Calculated properties

Compound; Space group; Case; Theory; Remark; Result
GaAlTe2; P-6m2; at 600 K; r2SCAN+rVV10; -; "κ_L ∥ a (within one 100 nm grain) 5.5 W m-1 K-1; lattice thermal conductivity along the b axis within a single 100 nm grain 5.5 W m-1 K-1; κ_L ∥ c (within one 100 nm grain) 0.27 W m-1 K-1"
PbCl2-type EuCl₂; -; at T = 300 K; r2SCAN+rVV10; -; "κ_L ∥ a (within one 100 nm grain) 0.76 W m-1 K-1; lattice thermal conductivity along the b axis within a single 100 nm grain 0.76 W m-1 K-1; κ_L ∥ c (within one 100 nm grain) 0.69 W m-1 K-1"
ScBiO₄; Cmmm; at T = 600 K; r²SCAN; -; "κ_L ∥ a (within one 100 nm grain) 5.9 W m-1 K-1; lattice thermal conductivity along the b axis within a single 100 nm grain 5.0 W m-1 K-1; κ_L ∥ c (within one 100 nm grain) 11 W m-1 K-1"
V2O5; C2/m; at 600 K; r2SCAN+rVV10; -; "κ_L ∥ a (within one 100 nm grain) 2.9 W m-1 K-1; lattice thermal conductivity along the b axis within a single 100 nm grain 4.8 W m-1 K-1; κ_L ∥ c (within one 100 nm grain) 2.0 W m-1 K-1"
VLi₂F₆; P4₂/mnm; at T = 300 K; r2SCAN+U; -; "κ_L ∥ a (within one 100 nm grain) 2.7 W m-1 K-1; lattice thermal conductivity along the b axis within a single 100 nm grain 2.7 W m-1 K-1; κ_L ∥ c (within one 100 nm grain) 2.1 W m-1 K-1"
VCrO₃; R3c; at T = 600 K; r2SCAN+U; -; "κ_L ∥ a (within one 100 nm grain) 8.6 W m-1 K-1; lattice thermal conductivity along the b axis within a single 100 nm grain 8.6 W m-1 K-1; κ_L ∥ c (within one 100 nm grain) 9.5 W m-1 K-1"
gamma′-GaSe; -; at T = 300 K; r2SCAN+rVV10; -; "κ_L ∥ a (within one 100 nm grain) 10 W m-1 K-1; lattice thermal conductivity along the b axis within a single 100 nm grain 10 W m-1 K-1; κ_L ∥ c (within one 100 nm grain) 0.76 W m-1 K-1"
PdCu₂O₄; P1̄; at T = 300 K; r²SCAN; -; "κ_L ∥ a (within one 100 nm grain) 11 W m-1 K-1; lattice thermal conductivity along the b axis within a single 100 nm grain 7.7 W m-1 K-1; κ_L ∥ c (within one 100 nm grain) 8.4 W m-1 K-1"
Mn₂ZnMgO₆; R3; at T = 600 K; r2SCAN+U; -; "κ_L ∥ a (within one 100 nm grain) 4.2 W m-1 K-1; lattice thermal conductivity along the b axis within a single 100 nm grain 4.2 W m-1 K-1; κ_L ∥ c (within one 100 nm grain) 2.7 W m-1 K-1"
Sn₂ZnBeAs₄; I4̄2m; at T = 300 K; r²SCAN; -; "κ_L ∥ a (within one 100 nm grain) 8.6 W m-1 K-1; lattice thermal conductivity along the b axis within a single 100 nm grain 8.6 W m-1 K-1; κ_L ∥ c (within one 100 nm grain) 5.6 W m-1 K-1"
Sc₂YN₃; Immm; at T = 300 K; r²SCAN; -; "κ_L ∥ a (within one 100 nm grain) 9.0 W m-1 K-1; lattice thermal conductivity along the b axis within a single 100 nm grain 6.9 W m-1 K-1; κ_L ∥ c (within one 100 nm grain) 6.1 W m-1 K-1"
Ca₃SeO₁₀Te₂; P2₁; at T = 300 K; r²SCAN; -; "κ_L ∥ a (within one 100 nm grain) 0.53 W m-1 K-1; lattice thermal conductivity along the b axis within a single 100 nm grain 1.1 W m-1 K-1; κ_L ∥ c (within one 100 nm grain) 0.88 W m-1 K-1"
petedunnite (CaZnSi2O6); C2/c; at 300 K; r²SCAN; -; "κ_L ∥ a (within one 100 nm grain) 3.1 W m-1 K-1; lattice thermal conductivity along the b axis within a single 100 nm grain 2.8 W m-1 K-1; κ_L ∥ c (within one 100 nm grain) 6.3 W m-1 K-1"
La₂LiSbO₆; P2₁/c; at T = 300 K; r²SCAN; -; "κ_L ∥ a (within one 100 nm grain) 2.2 W m-1 K-1; lattice thermal conductivity along the b axis within a single 100 nm grain 1.6 W m-1 K-1; κ_L ∥ c (within one 100 nm grain) 2.1 W m-1 K-1"
Ir₂MgBa₃O₉; P3̄m1; at T = 300 K; r²SCAN; "metallic, and in good metals electrons carry most of the heat; the lattice part leaves out scattering by electrons, so may be too high"; "κ_L ∥ a (within one 100 nm grain) 4.4 W m-1 K-1; lattice thermal conductivity along the b axis within a single 100 nm grain 4.4 W m-1 K-1; κ_L ∥ c (within one 100 nm grain) 3.7 W m-1 K-1"
PtCrSbO6; P42nm; at 600 K; r2SCAN+U; -; "κ_L ∥ a (within one 100 nm grain) 8.6 W m-1 K-1; lattice thermal conductivity along the b axis within a single 100 nm grain 8.6 W m-1 K-1; κ_L ∥ c (within one 100 nm grain) 10 W m-1 K-1"
Ag₂TeO₄; C2/m; at T = 600 K; r²SCAN; -; "κ_L ∥ a (within one 100 nm grain) 1.5 W m-1 K-1; lattice thermal conductivity along the b axis within a single 100 nm grain 3.5 W m-1 K-1; κ_L ∥ c (within one 100 nm grain) 1.0 W m-1 K-1"
PrScO3; Pnma; at 300 K; r²SCAN; -; "κ_L ∥ a (within one 100 nm grain) 3.1 W m-1 K-1; lattice thermal conductivity along the b axis within a single 100 nm grain 3.4 W m-1 K-1; κ_L ∥ c (within one 100 nm grain) 3.4 W m-1 K-1"
In2TeS4; I4/m; at 300 K; r2SCAN+rVV10; -; "κ_L ∥ a (within one 100 nm grain) 2.5 W m-1 K-1; lattice thermal conductivity along the b axis within a single 100 nm grain 2.5 W m-1 K-1; κ_L ∥ c (within one 100 nm grain) 2.7 W m-1 K-1"
Cr₃AlZn₂S₈; R3̄m; at T = 300 K; r²SCAN; -; "κ_L ∥ a (within one 100 nm grain) 7.6 W m-1 K-1; lattice thermal conductivity along the b axis within a single 100 nm grain 7.6 W m-1 K-1; κ_L ∥ c (within one 100 nm grain) 7.0 W m-1 K-1"
Na4B2O5; C2/c; at 300 K; r²SCAN; -; "κ_L ∥ a (within one 100 nm grain) 2.4 W m-1 K-1; lattice thermal conductivity along the b axis within a single 100 nm grain 1.7 W m-1 K-1; κ_L ∥ c (within one 100 nm grain) 1.9 W m-1 K-1"
NaSi₂N₃; Cmc2₁; at T = 300 K; r²SCAN; -; "κ_L ∥ a (within one 100 nm grain) 15 W m-1 K-1; lattice thermal conductivity along the b axis within a single 100 nm grain 15 W m-1 K-1; κ_L ∥ c (within one 100 nm grain) 18 W m-1 K-1"
SrN; C2/m; at T = 300 K; r²SCAN; -; "κ_L ∥ a (within one 100 nm grain) 1.8 W m-1 K-1; lattice thermal conductivity along the b axis within a single 100 nm grain 4.8 W m-1 K-1; κ_L ∥ c (within one 100 nm grain) 2.9 W m-1 K-1"
Na2TeO4; Pbcn; at 300 K; r²SCAN; -; "κ_L ∥ a (within one 100 nm grain) 1.0 W m-1 K-1; lattice thermal conductivity along the b axis within a single 100 nm grain 0.83 W m-1 K-1; κ_L ∥ c (within one 100 nm grain) 2.1 W m-1 K-1"
Ga₂BiSe₄; P4/nnc; at T = 300 K; r2SCAN+rVV10; -; "κ_L ∥ a (within one 100 nm grain) 1.3 W m-1 K-1; lattice thermal conductivity along the b axis within a single 100 nm grain 1.3 W m-1 K-1; κ_L ∥ c (within one 100 nm grain) 2.9 W m-1 K-1"
ThSe2; Pnma; at 300 K; r2SCAN+rVV10; -; "κ_L ∥ a (within one 100 nm grain) 1.4 W m-1 K-1; lattice thermal conductivity along the b axis within a single 100 nm grain 1.3 W m-1 K-1; κ_L ∥ c (within one 100 nm grain) 1.2 W m-1 K-1"
CaWO4; P2/c; at 300 K; r²SCAN; -; "κ_L ∥ a (within one 100 nm grain) 2.7 W m-1 K-1; lattice thermal conductivity along the b axis within a single 100 nm grain 1.7 W m-1 K-1; κ_L ∥ c (within one 100 nm grain) 3.6 W m-1 K-1"
Y₂BaSi₂O₇F₂; P1̄; at T = 300 K; r²SCAN; -; "κ_L ∥ a (within one 100 nm grain) 2.2 W m-1 K-1; lattice thermal conductivity along the b axis within a single 100 nm grain 2.5 W m-1 K-1; κ_L ∥ c (within one 100 nm grain) 2.3 W m-1 K-1"
SnZnAg₂Te₂S₂; Fmm2; at T = 300 K; r2SCAN+rVV10; -; "κ_L ∥ a (within one 100 nm grain) 1.2 W m-1 K-1; lattice thermal conductivity along the b axis within a single 100 nm grain 0.98 W m-1 K-1; κ_L ∥ c (within one 100 nm grain) 0.46 W m-1 K-1"
Fe12O13; P1; at 600 K; r2SCAN+U; -; "κ_L ∥ a (within one 100 nm grain) 2.4 W m-1 K-1; lattice thermal conductivity along the b axis within a single 100 nm grain 2.3 W m-1 K-1; κ_L ∥ c (within one 100 nm grain) 2.2 W m-1 K-1"
BaH₂SiP₄O₁₄; P1̄; at T = 600 K; r²SCAN; -; "lattice thermal conductivity along the b axis within a single 100 nm grain 1.8 W m-1 K-1; κ_L ∥ c (within one 100 nm grain) 0.99 W m-1 K-1"
ZnBiO₂F; P4mm; at T = 300 K; r2SCAN+rVV10; -; "κ_L ∥ a (within one 100 nm grain) 4.2 W m-1 K-1; lattice thermal conductivity along the b axis within a single 100 nm grain 4.2 W m-1 K-1; κ_L ∥ c (within one 100 nm grain) 1.2 W m-1 K-1"